Computed values

crystal & symmetry & case & functional & remark & defect formation energy [eV] \\
\hline
Nb$_5$Fe$_4$Si$_4$ & I4/m & neutral niobium-on-iron antisite, vs. pure elements, 26 atoms/cell & r2SCAN meta-GGA & doubtful: the cells may be in different spin or electronic states, so their differences needn't come from the stated change & 0.58 \\
Rh$_2$O$_3$ (rhodium(III) oxide) & Pbcn & neutral rhodium-site vacancy, μ_Rh at the Rh-rich limit & r2SCAN meta-GGA & - & 2.45 \\
AuSn$_3$Te$_4$ & R3m & neutral tellurium-on-gold antisite, vs. pure elements, 32 atoms/cell & AM05 & doubtful: it includes the strain energy of another functional's geometry & 0.29 \\
MgCd$_2$Zn$_3$Te$_6$ & Pmm2 & neutral cadmium-on-tellurium antisite (site 3 of 6), vs. pure elements, 24 atoms/cell & vdW-DF2 & doubtful: it includes the strain energy of another functional's geometry & 2.42 \\
Ge7S2SeTe4 & Cm & neutral S vacancy (site 1 of 2), 42-atom cell, from the pure elements & rev-vdW-DF2 & doubtful: it includes the strain energy of another functional's geometry & 2.19 \\
CaIrZn & Cmcm & neutral zinc-site vacancy, μ_Zn at the Zn-rich limit & r2SCAN meta-GGA & - & 2.20 \\
La$_2$Co$_3$PtAs$_4$ & P-4m2 & neutral cobalt-site vacancy (4-fold site), vs. pure elements, 30 atoms/cell & r2SCAN meta-GGA & doubtful: it includes the strain energy of another functional's geometry & -0.15 \\
Ca$_2$Pt$_3$Cu & R-3m & neutral platinum-on-calcium antisite, vs. pure elements, 24 atoms/cell & DFT-LDA & - & 2.10 \\
PbPdF4 & I4/mcm & neutral Pd interstitial, 24-atom cell, from the pure elements & PET-OMat-S (machine-learned potential) & - & 2.17 \\
TiSi$_3$TaC$_5$ & P3m1 & neutral interstitial lithium atom, vs. pure elements, 40 atoms/cell & DFT-LDA & doubtful: it includes the strain energy of another functional's geometry & 0.23 \\
Mg$_2$AlBiO$_6$ & R3 & neutral oxygen-site vacancy (site 2 of 2), vs. pure elements, 40 atoms/cell & DFT (PBEsol) & - & 1.83 \\
GaAl$_6$PAs$_6$ & R3m & neutral phosphorus interstitial, vs. pure elements, 42 atoms/cell & r²SCAN+rVV10 & doubtful: it includes the strain energy of another functional's geometry & 2.83 \\
In$_2$Ga$_3$P$_4$As & Cm & neutral gallium-site vacancy (site 2 of 3), vs. pure elements, 30 atoms/cell & PET-OMAD-S (machine-learned potential) & - & 4.19 \\
Zr3Te & P42/n & neutral Zr vacancy, site 8g at 0.1 0.23 0.04, Zr-rich & r2SCAN meta-GGA & - & 1.06 \\
cubic magnesium germanide & - & neutral germanium-site vacancy, μ_Ge at the Ge-rich limit & r2SCAN meta-GGA & - & 3.12 \\
SrRh$_6$SiAs$_3$ & P-6m2 & neutral arsenic interstitial, vs. pure elements, 33 atoms/cell & HSE06 hybrid DFT & doubtful: it includes the strain energy of another functional's geometry & 4.10 \\
KAg$_2$Te$_2$ & P2$_1$/m & neutral silver-site vacancy, μ_Ag at the Ag-rich limit & r²SCAN+rVV10 & - & 0.01 \\
La$_2$ScZn & P4mm & neutral zinc-site vacancy, vs. pure elements, 32 atoms/cell & HSE06 hybrid DFT & doubtful: it includes the strain energy of another functional's geometry & 1.49 \\
MnRh$_6$Pt & Pmmm & neutral platinum-on-rhodium antisite (site 2 of 3), vs. pure elements, 32 atoms/cell & PET-OMat-S (machine-learned potential) & - & -0.18 \\
Ga$_3$Al$_4$BN$_8$ & Cm & neutral aluminum-site vacancy (site 2 of 3), vs. pure elements, 32 atoms/cell & DFT-LDA & doubtful: it includes the strain energy of another functional's geometry & 9.37 \\
ordered Hg$_{0.25}$Cd$_{0.75}$Te & P-43m & neutral cadmium-site vacancy, μ_Cd at the Cd-rich limit & r²SCAN+rVV10 & - & 2.45 \\
wurtzite GaAs & P63mc & neutral As vacancy, As-rich & r2SCAN meta-GGA & - & 3.69 \\
Sn$_4$S$_6$SeTe & P3m1 & neutral selenium-on-tin antisite (site 4 of 4), vs. pure elements, 36 atoms/cell & mBEEF & doubtful: it includes the strain energy of another functional's geometry & 2.77 \\
RbYIn$_2$I$_6$ & R3 & neutral yttrium interstitial, vs. pure elements, 30 atoms/cell & PET-OMat-S (machine-learned potential) & - & 0.29 \\
K$_2$MoO$_4$ (potassium molybdate) & Fd-3m & neutral oxygen-site vacancy, μ_O at the O-rich limit & r2SCAN meta-GGA & - & 5.23 \\
BaCuGa3 & I4mm & neutral H interstitial, 25-atom cell, from the pure elements & HSE06 hybrid DFT & doubtful: it includes the strain energy of another functional's geometry & 0.01 \\
Y$_2$AuCu$_4$Ga$_3$ & P-4m2 & neutral gallium-site vacancy (5-fold site), vs. pure elements, 30 atoms/cell & BEEF-vdW & doubtful: it includes the strain energy of another functional's geometry & 0.46 \\
Pb$_7$Se$_4$Te$_3$ & Immm & neutral tellurium-site vacancy (site 1 of 2), vs. pure elements, 28 atoms/cell & PET-MAD-S 1.6 (machine-learned potential) & - & 2.32 \\
Ca$_2$Pt$_4$Ga$_3$Al & P-4m2 & neutral platinum-site vacancy (site 3 of 3), vs. pure elements, 30 atoms/cell & HSE06 hybrid DFT & doubtful: it includes the strain energy of another functional's geometry & 2.93 \\
NiCu$_2$Zn$_3$ & P-3m1 & neutral nickel-on-zinc antisite (next to 5 Cu and 3 Ni), vs. pure elements, 36 atoms/cell & r2SCAN meta-GGA & doubtful & 0.52 \\
PdTe$_2$ (palladium ditelluride) & Pnma & neutral palladium-site vacancy, Te-rich limit, 24-atom supercell & MACE-MPA-0 (machine-learned potential) & - & 0.33 \\
Cs$_2$PbF$_6$ & P-3m1 & neutral cesium-site vacancy, vs. pure elements, 27 atoms/cell & optPBE-vdW & doubtful: it includes the strain energy of another functional's geometry & 7.75 \\